Calculated properties

Crystal, Space group, Method, Remark, "EFS(N₂ dissociation, adjacent fragments, r²SCAN) [eV]"
(010)-oriented Y₃Ge₂Si surface, Cmcm, r2SCAN meta-GGA, "on (010), next to Si and Y", -2.35